DFT results

Q: What does DFT-r2SCAN give for Au (Fm-3m)?
A: The magnetic moment is 0.00 Bohr magnetons per atom.

Q: What does DFT-r2SCAN give for NaSrPO4 (Pnma)?
A: The V/N is 13.3 Å^3/atom.

Q: What does r²SCAN+rVV10 give for CsH$_{2}$S$_{2}$Tl (I4/m)?
A: The average Cs Bader charge is 0.80 e, the average Tl Bader charge is 0.58 e, the average H Bader charge is -0.05 e and the average S Bader charge is -0.64 e.

Task: estimate the DFT-r2SCAN result for ZnH$_{4}$C$_{4}$O$_{4}$ (C2).
Answer: E above hull 102 meV atom⁻¹, E$_{coh}$ 4.86 eV/atom and ρ 2.21 g/cc

Q: What does PBEsol+U give for CaIrO$_{6}$Sr$_{3}$ (R-3c)?
A: The max. polar LO freq. is 582 cm⁻¹.

Task: estimate the GW (G₀W₀@r²SCAN) result for SbSe$_{3}$Si (R-3).
Answer: calculated band gap E$_{g}$ 1.18 eV

Q: What does DFT-HSE06 give for a disordered solid solution of Hf$_{x}$Pt$_{1-x}$Se$_{2}$ (x = 0.857) (P-3m1)?
A: The calculated band gap E$_{g}$ is 1.18 eV.

Task: estimate the r²SCAN + spin-orbit coupling result for holes in Ca2ZnSb2 (Cmc21) (remark: The undoped crystal's own electrons and holes change the coefficient by 10 μV/K or more up to 10¹⁸ per cm³ at 600 K and up to 10¹⁹ at 900 K, and the second set's often at heavier doping and lower temperature too. Those values, of which some even have their sign reversed, hang on the gap, and on giving electrons and holes the same relaxation time. r2SCAN usually makes a gap too narrow. HSE06 gives these bands a gap of 0.49 eV).
Answer: largest ratio of power factor to scattering time at 300 K with a thermopower of at least 100 μV/K in magnitude 3.2 ×10¹⁰ W/(m K² s)